Calculated properties

crystal; symmetry; case; method; formation energy [eV/atom]
intermetallic ZrNiGa; P-62m; -; r2SCAN; -0.69
SbScSeTe2; -; sheet; PBE; -0.74
hexagonal Mn2P; -; -; r2SCAN; -0.54
Tl2PtI5Cl; Pc; -; r²SCAN+rVV10; -0.54
Nb2CuGa3; Cmcm; -; r2SCAN; -0.40
barium ruthenium iridium arsenide BaRuIrAs2; I-4m2; -; r²SCAN+rVV10; -0.81
intermetallic Co3Rh4In; Im-3m; -; r2SCAN; -0.06
mercury tin sulfide Hg2SnS4; I-4; -; r2SCAN; -0.31
SrNi2Si; P63/mmc; -; r2SCAN; -0.49
ordered Mg0.5Zn0.5ThN2; Pmc21; -; LDA; -1.37
cesium sodium iodide Cs2NaI; R-3m; -; r2SCAN; -0.81
KTlCl4; I41/a; -; r2SCAN; -1.37
indium nitride In13N3; P3m1; -; r²SCAN+rVV10; 0.00
titanium manganese nitride Ti5Mn2N2; I4/mmm; -; r2SCAN; -0.98
intermetallic Mn3Pt; P63/mmc; -; r2SCAN; -0.46
LiYMg2; Fm-3m; -; r2SCAN; 0.02
wurtzite-stannite Ag2HgSnSe4; -; -; PBE; -0.24
Sc2Hf; C2/m; -; r2SCAN; 0.02
tantalum titanium carbide Ta3TiC2; P3m1; -; r2SCAN; -0.73